Calculated properties

| formula | space group | functional | result |
|---|---|---|---|
| Hf₃Ru₂Cu | P4/mmm | r²SCAN | cell volume V 101.0 Å³; number of formula units Z 1; volume per atom 16.83 Å³ |
| purple gold (AuAl₂) | - | WC | cell volume V 220.6 Å³; number of atoms in the cell 12 |
| RbTi2F7 | P4/mmm | r2SCAN+U | cell volume V 163.9 Å³; number of formula units Z 1; volume per atom 16.39 Å³ |
| La₂Cr₃Si | P6₃/mmc | r²SCAN | cell volume V 233.8 Å³; number of formula units Z 2; volume per atom 19.48 Å³ |
| VWAl | Cmcm | r²SCAN | cell volume V (Z = 4) 174.0 Å³ |
| YHfPt₄Si₂ | P6̄m2 | LDA | cell volume V (Z = 1) 133.2 Å³ |
| GaAlN₂ | Pmc2₁ | MACE-MPA-0 (machine-learned potential) | cell volume V 89.47 Å³; number of formula units Z 2 |
| Mg₈AlTe₆Se₃ | P1 | HSEsol | cell volume V (36 atoms) 1084 Å³; volume per atom 30.12 Å³ |
| YZr2Rh4Zn | R-3m | r²SCAN | cell volume V (hexagonal axes, Z = 3) 411.3 Å³ |
| Zr₆FeS₂ | P6̄2m | GGA-PBEsol | cell volume V (9 atoms) 159.2 Å³; volume per atom 17.68 Å³ |
| Ga4TeSeS2 | Cm | HSE06+D3(BJ) | cell volume V 382.1 Å³; number of atoms in the cell 16; volume per atom 23.88 Å³ |
| Fe2Ni | I4/mmm | GGA-PBEsol | cell volume V 65.12 Å³; number of atoms in the cell 6 |